Calculated properties

With evGW0@r²SCAN, we obtain for SbN9 (R-3) (at 2 GPa) a calculated band gap of 4.8 eV.
With r²SCAN+rVV10, we obtain for TlSbO2 (C2/c, #15) a bulk modulus of 28 GPa.
With r²SCAN+rVV10, we obtain for C8H16LiNO (P-1, #2) an electron mass (at 6° from b) of 1.3 m_e, an electron mass (at 11° from [101]) of 1.9 m_e and an electron mass (at 11° from [10−1]) of 14 m_e.
With HSE, we obtain for a nitrogen-on-oxygen substitution adjacent to a nitrogen-on-oxygen substitution in monoclinic hafnium oxide (P21/c, #14) (remark: shallow levels aren't counted) a lowest stable charge of -2 e.
Calculations on FeSnB2O6 (P-1, #2) (at T = 300 K) with r²SCAN+U yield a lattice thermal conductivity within one 100 nm grain (a) of 9.8 W/(m K), a lattice thermal conductivity within one 100 nm grain (b) of 9.3 W/(m K) and a lattice thermal conductivity within one 100 nm grain (c) of 6.4 W/(m K).
Calculations on copper(II) hexafluorosilicate (CuSiF6) (P-1, #2) with HSE yield a largest spin moment on one atom of 0.873 μB.
Calculations on PtMnI6 (P-31m, #162) with r²SCAN+U+rVV10 yield an energy above hull of 36 meV/atom, a density of 5.77 g/cm³ and a formation energy with spin-orbit coupling of -0.369 eV/atom.
Calculations on PtNiO4 (Cmmm, #65) (at T = 300 K) with r²SCAN+U yield a lattice thermal conductivity within one 100 nm grain (a) of 13 W/(m K), a lattice thermal conductivity within one 100 nm grain (b) of 7.3 W/(m K) and a lattice thermal conductivity within one 100 nm grain (c) of 44 W/(m K).
With r²SCAN, we obtain for BaCsPS4 (Pnma, #62) a bulk modulus of 22 GPa.
With r²SCAN, we obtain for Mg2Y3Ca (P4/mmm, #123) a calculated band gap of 0.0 eV.
Calculations on Ti6Co2Pt (Immm) with r²SCAN yield a mean Bader charge (Ti) of 1.08 e, a mean Bader charge (Co) of -1.86 e and a mean Bader charge (Pt) of -2.78 e.
With HSE, we obtain for CaV2O4 (C2221) a calculated least direct gap of 2.92 eV. In experiments on CaV2O4 (calcium ferrite type, Pnma), the optical gap is 0.07 eV (polycrystal, optical conductivity).